{"compound": "Pb5Se2Te3", "space_group": "No. 71", "method": "HSE06", "unit cell volume [Å³]": 650.2, "number of formula units Z": 2}